LiMg2In2 [R-3m, No. 166]; r2SCAN+rVV10; volume of the conventional unit cell (hexagonal axes, 15 atoms): 324.9 Å³; volume per atom: 21.66 Å³
RhNi3 [Pmmn]; PET-OMat-S (machine-learned potential); unit cell volume: 94.17 Å³; number of atoms in the cell: 8; volume per atom: 11.77 Å³
CI5NS2 [P-1, No. 2]; HSE06+D3; unit cell volume (Z = 2): 727.7 Å³
tungsten trisulfide [P6/mmm, No. 191]; LDA; unit-cell volume: 319.2 Å³; number of formula units Z: 3
Cu2SnSe2S [Cc, No. 9]; r2SCAN; unit cell volume: 530.4 Å³; number of formula units Z: 4; volume per atom: 22.10 Å³
ZrHg [P4/mmm, No. 123]; r2SCAN; cell volume V (Z = 1): 42.48 Å³
LiSrCuSiS4 [Pc]; r2SCAN; volume of the unit cell (Z = 2): 335.7 Å³
KPbNpCl6 [P-31c, No. 163]; r2SCAN+U; cell volume V: 618.8 Å³; number of atoms in the cell: 18
SnPt3Te8 [C2/m]; rev-vdW-DF2; unit cell volume: 667.9 Å³; number of formula units Z: 2
As2Sb2SeTe5 [Cm, No. 8]; PBE+D3(BJ); cell volume V (20 atoms): 563.8 Å³
RbLiH2Cl4 [I422]; rSCAN; unit-cell volume: 354.9 Å³; number of formula units Z: 2
Ag2LiGaF6 [Fm-3m, No. 225]; SevenNet-0 (machine-learned potential); conventional cell volume (Z = 4): 502.4 Å³; volume per atom: 12.56 Å³
Hf2Zr2TaNb3Sn4 [C2]; optPBE-vdW; cell volume V: 512.6 Å³; number of formula units Z: 2
Sc3NiPt3 [R-3, No. 148]; r2SCAN; unit-cell volume (hexagonal axes, 42 atoms): 709.8 Å³
HfCoC2 [P4/nmm, No. 129]; r2SCAN; unit cell volume (8 atoms): 79.12 Å³
ScZrZnGa [F-43m]; r2SCAN; unit cell volume (Z = 4): 294.1 Å³